Simulation summary

## molybdic oxide (space group P31c, No. 159)
r²SCAN results
crystal density: 3.94 g/cc
decomposition energy (negative if stable): 11 meV/atom
cohesive energy per atom: 5.60 eV per atom
experimental value: MoO3 (molybdite, Pnma): density 4.72 g/cm³ (calculated from X-ray cell); MoO3 (rhombic, Pnma): cohesive energy 5.5367 eV per atom (0 K)

## NiB (space group Pnma)
GGA-PBE results
crystal density: 7.12 g/cc
decomposition energy (negative if stable): 7 meV/atom
cohesive energy per atom: 5.74 eV per atom
density of states at the Fermi level: 0.33 per eV per atom
experimental value: NiB (CrB type, Cmcm): density 7.13 g/cm³

## orthorhombic zinc germanium dinitride (space group Pna2₁, No. 33)
r²SCAN results
crystal density: 6.07 g/cc
decomposition energy (negative if stable): -229 meV/atom
cohesive energy per atom: 4.07 eV per atom

## Ca₂CdAs₂ (space group Cmc2₁, No. 36)
r2SCAN+rVV10 results
crystal density: 4.54 g/cc
decomposition energy (negative if stable): -51 meV/atom
cohesive energy per atom: 3.50 eV per atom

## Li3Fe2O5 (space group P1)
r2SCAN+U results
crystal density: 4.01 g/cc

## LuRh2B2 (space group Fddd)
r²SCAN results
crystal density: 9.59 g/cc
cohesive energy per atom: 6.22 eV per atom
density of states at the Fermi level: 0.355 per eV per atom

## KNi₄Be₂As₂ (space group P4/mmm, No. 123)
GGA-PBEsol results
crystal density: 5.65 g/cc
density of states at the Fermi level: 0.40 per eV per atom

## PNH₃I₃ (space group Cm, No. 8)
optB86b-vdW results
crystal density: 3.99 g/cc
decomposition energy (negative if stable): 71 meV/atom

## Cs₂PbSn (space group Pmmn, No. 59)
r2SCAN+rVV10 results
crystal density: 5.10 g/cc
decomposition energy (negative if stable): 24 meV/atom
cohesive energy per atom: 2.43 eV per atom

## Ag₃FeOF₄ (space group Pc, No. 7)
r2SCAN+U results
crystal density: 6.52 g/cc

## Sc₂SiI₂ (space group R3̄m, No. 166)
r2SCAN+rVV10 results
crystal density: 4.39 g/cc
decomposition energy (negative if stable): 15 meV/atom
cohesive energy per atom: 4.37 eV per atom

## BaCaSi (space group P4/nmm, No. 129)
GGA-PBE results
crystal density: 3.37 g/cc
decomposition energy (negative if stable): -33 meV/atom
cohesive energy per atom: 3.22 eV per atom
density of states at the Fermi level: 0.019 per eV per atom

## Ru₂NbO₆ (space group P4₂/mnm, No. 136)
r²SCAN results
crystal density: 6.59 g/cc
decomposition energy (negative if stable): 36 meV/atom
cohesive energy per atom: 5.79 eV per atom
density of states at the Fermi level: 0.44 per eV per atom

## Rb₃HgF₅ (space group P4/mmm, No. 123)
r²SCAN results
crystal density: 4.68 g/cc
cohesive energy per atom: 3.25 eV per atom

## MnFeCl₂F₄ (space group P4̄2₁m, No. 113)
r2SCAN+U results
crystal density: 3.52 g/cc

## Hf3Tc3ZnGe2 (space group P-62m)
r²SCAN results
crystal density: 11.72 g/cc
decomposition energy (negative if stable): 106 meV/atom
cohesive energy per atom: 5.77 eV per atom
density of states at the Fermi level: 0.64 per eV per atom